crystal; symmetry; case; method; result
SbSe2; C2/m; (11-2) surface, ending in SbSe2 over SbSe2, from the bulk band edges; HSE06 hybrid DFT; surface ionization energy 5.5 eV
Br8H2NaOs; C2/m; -; r2SCAN+rVV10; "Néel point 59 K; magnetic transition temperature from mean-field theory (MFT) 110 K; Weiss temperature -139 K; energy width of the spin-wave spectrum 21 meV; spin-wave velocity vsw (maximum) 17 km/s; slowest magnon speed 4.3 km/s"